First-principles data

When S hopping between interstitial positions in AlN (wurtzite, q=0) is calculated with CCSD(T) embedded in RPA+ (remark: this method missed its lab check), the 3D migration barrier is 1.38 eV.